Calculated properties

The (10$\bar{1}$1) facet of CoRu$_7$ intermetallic [P$\bar{6}$m2] (top layer CoRu, then 2 Ru and, on the other side, top layer 2 Ru, then 2 Ru and 2 Ru) was studied in DFT (r2SCAN), where its mean specific surface energy equals 3.13 J/m^2 and its average of the principal surface stresses (mean of both faces, tension positive) equals 3.3 N/m.